Formula  Symmetry  Theory  Result
MnNi5  Cmmm  PBEsol  cell volume 127.8 Å³; number of atoms in the cell 12; volume per atom 10.65 Å³
Rb2ZrClI3Br2  Cm  PBE0  volume of the conventional unit cell 735.4 Å³; number of atoms in the cell 18